First-principles data

zinc hydrazinecarboxylate (#7); r2SCAN+rVV10; Zn 3d electron count per atom (filled states): 10; normalized first moment of the occupied Zn 3d projected density of states about the VBM: -4.37 eV; C 2p electron count per atom (filled states): 1.5; normalized first moment of the occupied C 2p projected density of states about the VBM: -6.08 eV; O 2p electron count per atom (filled states): 4.8; normalized first moment of the occupied O 2p projected density of states about the VBM: -3.26 eV